r²SCAN+rVV10 with HSE06 band edges gives substitutional carbon on the antimony site in Sr2MgBiSb (space group Cmc21, no. 36) (in the growth regime where the defect forms most readily) a formation energy with the Fermi level at midgap of 3.10 eV.
r²SCAN with HSE06 band edges predicts that substitutional fluorine on the sulfur site in KAg5S3 (space group P-62c, no. 190) (6h site at (0.09, 0.87, 0.25), under the most favorable growth conditions for the defect) has a formation energy with the Fermi level at midgap of 1.36 eV.